Simulation summary

Compound & Symmetry & Theory & Remark & Result \\
\hline
K2PdTe2 & Cmc21 & DFT (r2SCAN) & - & net magnetic moment 0.00 μB per formula unit \\
B1 calcium polonide & - & HSE06+D3 & - & magnetic moment 0.00 μB per formula unit \\
barium trimolybdate & P21/c & r²SCANh & - & total spin moment 0.00 μB per formula unit \\
Mg2In2Te5 & C2 & DFT (PBE) & - & net magnetic moment per formula unit 0.00 μB \\
MgTaPt6 & Fm-3m & DFT (r2SCAN) & - & total spin moment 0.00 μB per formula unit \\
GdFe12B6 & R-3m & PBE+U & another spin order may be lower & net magnetic moment 12.14 μB per formula unit \\
AuNbN2 & R-3m & DFT (r2SCAN) & - & magnetic moment per formula unit 0.00 μB \\
Zr5Nb3Cd3Al3 & Pmm2 & DFT (r2SCAN) & - & total magnetic moment per formula unit 0.00 μB \\